First-principles data

monazite lanthanum orthophosphate by BEEF-vdW => E_f -3.05 eV atom⁻¹ [measured: formation enthalpy -1912.5 kJ/mol (monoclinic, 298 K)]
cubic O6Os2Rb [Fd-3m] by r2SCAN meta-GGA (remark: The state that began with all its spins parallel has lost its moments, and lies 56 meV per spin above this order in r2SCAN, which is far less than parallel spins do in the model. So its spins don't follow the model, and none of these values can be relied on) => mean local plus induced spin moment per Os atom 1.33 μB
tetragonal Au2Zr [I4/mmm] by HSE06 hybrid DFT => E_f -0.62 eV atom⁻¹
tetragonal F11LaPd2 [I4/mcm] by r2SCAN meta-GGA => m_e* 2.10 m₀
SrCo4Ge6 [I-42m] by r2SCAN meta-GGA => real permittivity ε′ at 633 nm 17, ε_2 at 633 nm 26
triclinic Ag24AlF48GdRh6 [P1] by r2SCAN meta-GGA => density 6.49 g/cc, E_hull (compound itself excluded from the hull) 15 meV per atom, atomization energy per atom 3.56 eV atom⁻¹
YAG (Y3Al5O12) [Ia-3d], self-trapped hole by r2SCAN meta-GGA => trapping energy E_trap 0.69 eV, level energy relative to the VBM (E − E_VBM) 2.21 eV, strain energy of the distorted lattice 1.52 eV, barrier height for site-to-site hopping 0.05 eV
tetragonal CrO6TaTi [P4_2nm] by HSE06 hybrid DFT => largest absolute integrated magnetization in any Cr atomic sphere 2.46 μB
triclinic C8H7BrS2 [P-1] by rVV10 => atomic volume 11.9 Å³ per atom
RhZrTe4 [P2/m] by r2SCAN+rVV10 => net spin moment 0.00 μB/atom
chalcopyrite silver gallium telluride, under +3.6% shear between [100] and [001] by PET-OMAD-S+D3(BJ) (machine-learned potential) => min. optical phonon freq. at Γ (imag. as negative) 23.39 cm^-1
CsNaLiAs [P21/m] by r2SCAN+rVV10 => E_hull 22 meV per atom, atomization energy per atom 2.25 eV atom⁻¹, density 3.34 g/cc